Calculated properties

r2SCAN meta-GGA predicts that Zr5Si3P (space group P63/mcm) has a crystal density of 5.76 g/cm3, a cohesive energy (E_coh) of 6.12 eV atom⁻¹ and a Fermi-level density of states of 0.385 per eV per atom.
r2SCAN with independent particles and HSE06's gap, at 589 nm predicts that Hg3SnF6 (space group P21/c, No. 14) has a birefringence Δn at 589 nm for a photon energy below the direct gap of 0.763 and a refractive index at 589 nm (for photon energies below the direct gap) of 2.06.
r2SCAN+rVV10 gives Ga7As5Se2I2 (space group Imm2, No. 44) an electron band mass of 0.14 mₑ.
r2SCAN+rVV10 gives TlIr2Te2Cl3 (space group Cmcm) a crystal density of 8.00 g/cm3, an E_hull (compound itself excluded from the hull) of 71 meV/atom and a cohesive energy (E_coh) of 3.94 eV atom⁻¹.